amorphous Hf-Al-O-N (cation ratio Hf:Al = 89:11, N/(N+O) = 0.07) was studied in r²SCAN+rVV10 (remark: a learned potential made the glass), where its volumetric mass density equals 9.11 g cm⁻³.

Ba2La2Cu2Ti2O11 [No. 123] was studied in r²SCAN+U, where its crystal density equals 6.42 g cm⁻³ and its E_hull (compound itself excluded from the hull) equals -20 meV atom⁻¹.

WMoN4 [Pmma] was studied in r²SCAN, where its crystal density equals 9.81 g cm⁻³ and its atomisation energy per atom equals 5.85 eV per atom.

Li3Sr2Bi [R-3m] was studied in r²SCAN+rVV10, where its crystal density equals 3.78 g cm⁻³, its E_hull (compound itself excluded from the hull) equals 147 meV atom⁻¹, its atomisation energy per atom equals 2.24 eV per atom and its density of states at the Fermi level equals 0.41 per eV per atom.

amorphous In–As–Sb–Se (9 at.% In, 29 at.% As, 10 at.% Sb and 52 at.% Se) was studied in r²SCAN+rVV10 (remark: a learned potential made the glass), where its mass per unit volume equals 4.909 g cm⁻³, its E-modulus equals 20.485 GPa, its average coordination number equals 2.813, its average bond length equals 2.570 Å and its E_form equals -0.163 eV per atom.

Within r²SCAN, Hf3Cu4Si4 [No. 71] is found to have a crystal density of 9.41 g cm⁻³, an E_hull (compound itself excluded from the hull) of 1 meV atom⁻¹, an atomisation energy per atom of 5.41 eV per atom and a density of states at the Fermi level of 0.39 per eV per atom.

Within r²SCAN, ZrVGe2 [Pnnm] is found to have a crystal density of 7.15 g cm⁻³, an E_hull (compound itself excluded from the hull) of 36 meV atom⁻¹, an atomisation energy per atom of 5.15 eV per atom and a density of states at the Fermi level of 0.42 per eV per atom.

Within r²SCAN, MnSn2O6 [No. 136] is found to have a crystal density of 6.45 g cm⁻³, an E_hull (compound itself excluded from the hull) of 44 meV atom⁻¹ and an atomisation energy per atom of 4.85 eV per atom.

Within r²SCAN, Ag2GaAlO4 [No. 11] is found to have a crystal density of 6.80 g cm⁻³, an E_hull (compound itself excluded from the hull) of 4 meV atom⁻¹ and an atomisation energy per atom of 4.74 eV per atom.

Within r²SCAN, Ta3TiV2Cu2 [No. 25] is found to have a crystal density of 11.16 g cm⁻³, a mean nearest-neighbor separation of 2.537 Å, a cell length a of 4.880 Å, a lattice constant b of 5.046 Å, a lattice constant c of 4.951 Å and an average bond length from Ti to its 14 closest atoms of 2.885 Å.

Ti2GeO6 [No. 162] was studied in r²SCAN, where its crystal density equals 5.00 g cm⁻³, its E_hull (compound itself excluded from the hull) equals 135 meV atom⁻¹ and its atomisation energy per atom equals 6.05 eV per atom.

Sc3Ti2Ge3 [No. 62] was studied in r²SCAN, where its crystal density equals 4.94 g cm⁻³, its E_hull (compound itself excluded from the hull) equals 108 meV atom⁻¹, its atomisation energy per atom equals 4.88 eV per atom and its density of states at the Fermi level equals 0.40 per eV per atom.